Simulation summary

Ge4CuSSe4 [R3m, #160] / DFT-r2SCAN (remark: doubtful: it relaxed to a cell whose proportions differ from the given one's by over 8%) / cell volume V (hexagonal axes, Z = 3): 691.4 Å³
indium tantalate [Pnc2, #30] / DFT-r2SCAN / cell volume: 145.2 Å³ / number of atoms in the cell: 12
YInGa2 [P4/mmm] / DFT-r2SCAN / cell volume: 83.92 Å³ / number of atoms in the cell: 4
TiTa2Re2 [I4/mmm, #139] / DFT-PBEsol / volume of the unit cell (Z = 2): 157.8 Å³ / volume per atom: 15.78 Å³
Zn2TiPbO6 [R3, #146] / WC / unit cell volume (hexagonal axes, 30 atoms): 338.2 Å³ / volume per atom: 11.27 Å³
Sc2NbSi2 [P4/mbm, #127] / MS-PBEl / volume of the conventional unit cell (10 atoms): 181.5 Å³
Na2ZnGe2S6 [Cc] / PBE+D3 / volume of the conventional unit cell: 990.4 Å³ / number of atoms in the cell: 44 / volume per atom: 22.51 Å³
Ba2CaTe3 [P-3m1, #164] / DFT-r2SCAN / unit cell volume: 239.9 Å³ / number of formula units Z: 1